NaLi3Mg(CO3)3 in Pm, no. 6
functional: DFT-HSE06
ΔEf: -1.95 eV atom⁻¹

BaGeWN4 in I-4, no. 82
functional: DFT-HSE06
ΔEf: -0.54 eV atom⁻¹

Cs2WO4 in C2/m, no. 12
functional: DFT-HSE06
ΔEf: -2.20 eV atom⁻¹

YAu9 in P4/m, no. 83
functional: DFT-r2SCAN
ΔEf: -0.29 eV atom⁻¹